First-principles data

Cu2MnTiS4 in Fmm2 / DFT-HSE06 / unit cell volume (32 atoms) 632.2 Å³ / volume per atom 19.76 Å³
BaPdO3 in P63mc / MS1 / unit cell volume (Z = 2) 153.6 Å³
Sn2Si2SSe7 in P1, no. 1 / DFT-PBE / unit cell volume (12 atoms) 365.9 Å³
TaScO4 in P-4m2, no. 115 / MACE-MPA-0 (machine-learned potential) / unit cell volume 64.59 Å³ / number of formula units Z 1
Cu2Mn in Pnma, no. 62 / DFT-PBE / unit cell volume (Z = 4) 150.9 Å³ / volume per atom 12.58 Å³
AgMgSb in F-43m, no. 216 / PET-OMAD-S (machine-learned potential) / unit cell volume (Z = 4) 270.8 Å³
OsRe2Ti in Cmcm, no. 63 / DFT-r2SCAN / unit cell volume (16 atoms) 239.4 Å³ / volume per atom 14.96 Å³
chalcopyrite CdGeAs2 / SevenNet-l3i5 (machine-learned potential) / unit cell volume (Z = 4) 422.1 Å³
Rh2NiSr2 in Cmce, no. 64 / DFT-PBEsol / unit cell volume 422.0 Å³ / number of formula units Z 4
Hg2SiS4 in I-42m, no. 121 / DFT-PBEsol / unit cell volume 337.2 Å³ / number of formula units Z 2 / volume per atom 24.08 Å³
NiVH3 in Cmcm, no. 63 / DFT-r2SCAN / unit cell volume 135.4 Å³ / number of formula units Z 4
MoTa in P4/nmm, no. 129 / AM05 / unit cell volume (4 atoms) 65.31 Å³ / volume per atom 16.33 Å³
Ti2Te in Cmcm, no. 63 / DFT-PBEsol / unit cell volume 211.8 Å³ / number of atoms in the cell 12
SnPbSc2O6 in R3, no. 146 / DFT (LDA) / unit cell volume (hexagonal axes, 30 atoms) 380.6 Å³
NbLiO2 in P3m1, no. 156 / SevenNet-l3i5 (machine-learned potential) / unit cell volume (16 atoms) 168.8 Å³ / volume per atom 10.55 Å³
Nb in Fddd, no. 70 / AM05 / unit cell volume 144.1 Å³ / number of atoms in the cell 8